[HSE06+D3] La2Te2S [R-3m], under biaxial strain of -1.5% in the (0001) plane: computed band gap = 1.58 eV
[BLYP] SrPdCu4 [P-6m2], under biaxial strain of -0.75% in the (0001) plane: computed band gap = 0.00 eV
[r2SCAN+U] Cu2MgMn3O8 [P4_332]: computed band gap = 0.17 eV
[HSE] Cs2SnI2Cl4 [I4/mmm]: computed band gap = 2.18 eV